Calculated properties

Crystal, Space group, Theory, Result
Sn3PbSi, "R3m, No. 160", SevenNet-l3i5 (machine-learned potential), "cell volume V (hexagonal axes, 30 atoms) 1031 Å³"
Ti2PdPtGeSi, "Pmm2, No. 25", DFT (PBEsol), unit cell volume (Z = 1) 102.0 Å³; volume per atom 17.00 Å³
MgPt7, "Fm-3m, No. 225", r2SCAN meta-GGA, cell volume (Z = 4) 487.0 Å³
Nb2Ni3, "Immm, No. 71", r2SCAN meta-GGA, unit cell volume (10 atoms) 133.4 Å³
Mg4VO5, C2/m, r²SCAN+U+rVV10, unit cell volume (Z = 2) 187.8 Å³
CH4N2O, Pnma, PET-OMat-S+D3(BJ) (machine-learned potential), conventional cell volume 267.6 Å³; number of formula units Z 4; volume per atom 8.363 Å³
CdMn7In16O32, "C2, No. 5", r²SCAN+U, unit cell volume 1477 Å³; number of atoms in the cell 112; volume per atom 13.19 Å³
Li7Rh2Ga, "Imma, No. 74", r2SCAN meta-GGA, unit cell volume 572.4 Å³; number of atoms in the cell 40